DFT results

r2SCAN+U predicts that Ca2BiMnO6 (space group C2/m) has a magnetic moment per formula unit of 0.00 μB.

r2SCAN+rVV10 predicts that tetragonal ZrCr4Co (space group P4/mmm) (remark: doubtful: the run may have ended in a false, metastable or unconverged electronic or spin state; another spin order may be lower) has a magnetic moment per formula unit of 1.07 μB.

r2SCAN predicts that GdCuO3 (space group Pnma) (remark: other calculations of this phase find no net moment) has a magnetic moment per formula unit of 7.0 μB.

r2SCAN predicts that MgNb3O6 (space group P6322) has a magnetic moment per formula unit of 0.00 μB.

r2SCAN predicts that orthorhombic Cu2ZnSnS4 (copper zinc tin sulfide) (space group Pmn2_1) has a magnetic moment per formula unit of 0.00 μB.

r2SCAN predicts that monoclinic YZrO3 (space group C2) has a magnetic moment per formula unit of 0.00 μB.

r2SCAN gives orthorhombic Al2Ti2TaNbO12 (space group Pma2) a magnetic moment per formula unit of 0.00 μB.

r2SCAN predicts that orthorhombic MgV2Ir3Sb3 (space group Imm2) has a magnetic moment per formula unit of 0.00 μB.

PBEsol gives CoGa4N5 (space group P3m1) a magnetic moment per formula unit of 0.00 μB.

r2SCAN gives Ta2NbAu2 (space group I4/mmm) a magnetic moment per formula unit of 0.00 μB.

PBE0 gives orthorhombic KNaFeF4 (space group Amm2) a magnetic moment per formula unit of 0.00 μB.

mBJ gives HfVS4 (space group Pc) (remark: another spin order may be lower) a magnetic moment per formula unit of 1.00 μB.